Zr6Zn23Si (Fm-3m, #225) by r²SCAN => volume-normalized absorption cross section of a small nanosphere in water (400–700 nm) 11 μm²/μm³, volume-normalized absorption cross section of a small nanosphere in water (700–1350 nm) 4.5 μm²/μm³
Ag2CdGeSe3Te (Cm, #8), +1.6% biaxial strain parallel to (010), zero out-of-plane strain by vdW-DF2 => strain energy 3.882 meV/atom, average in-plane stress (tensile positive) 1.202 GPa
Li2Mn2Si4O11 (P-1), (011) surface by r2SCAN+U => valence band maximum below the vacuum level 4.02 eV
P63/mmc AlTi4N3(0001) on Pm-3m BaZrO3(100) by r2SCAN+rVV10 => shortest distance across the interface 2.01 Å, interface dipole 2.60 eV
Pd4Ge (Cmmm, #65) by r²SCAN => nearest-neighbour bond length d(Pd–Ge) 2.47 Å
CsK2CoO2 (I4/mmm, #139) by HSE => high-frequency dielectric constant 3.56, refraction index 1.89, optical anisotropy Δn 0.167, optical reflectivity at photon energies below Eg 0.094, optical polarizability 14.8 Å³ per formula unit
Sr2La2MgTi3O12 (P1), holes by HSE06 with spin–orbit coupling => Seebeck coefficient at 600 K and a carrier concentration of 1e+18 cm⁻³ 750 μV/K, Seebeck coefficient at 600 K and a carrier concentration of 1e+19 cm⁻³ 552 μV/K, Seebeck coefficient at 600 K and a carrier concentration of 1e+20 cm⁻³ 356 μV/K, Seebeck coefficient at 600 K and a carrier concentration of 1e+21 cm⁻³ 176 μV/K
Rb2Ce2MgSe6 (C2/m, #12) by r2SCAN+rVV10 shifted to the HSE06 gap => theoretical optical absorption onset relative to Eg 0.15 eV, direct optical absorption onset E_onset at 10 μm⁻¹ 2.29 eV, direct absorption coefficient at 589 nm 0.20 per μm, ideal solar conversion efficiency of a 0.5 micron thick PV cell without phonon-assisted absorption 18.2 %
La3IrAu (Cmcm), (110) surface, 11.9 Å film by HSEsol => E_vac − EF 2.84 eV
Cs2KScAs2 (Ibam) by r2SCAN+rVV10 => me* along c 0.31 m0, electron effective mass along [100] 0.64 m0, me*[010] 1.1 m0
BaAuIn (P-62m) by r²SCAN => ε1 at 633 nm -7.2, imaginary permittivity ε″ at 633 nm 14
CuNpF6 (P-1, #2) by r2SCAN+U => energy above the convex hull 56 meV/atom, theoretical density 5.80 g/cm³